DFT results

* (1 0 0)-oriented half-Heusler PtSbY surface, YSb-terminated, with Pt beneath, from the bulk band edges: r2SCAN E_vac − E_VBM 3.40 eV
* Mo5V2W2 [P-1]: r2SCAN elastic modulus c44 118 GPa, elastic modulus c55 136 GPa, elastic modulus c66 137 GPa, elastic modulus c14 -1.0 GPa, elastic modulus c15 0.2 GPa, elastic modulus c16 -0.1 GPa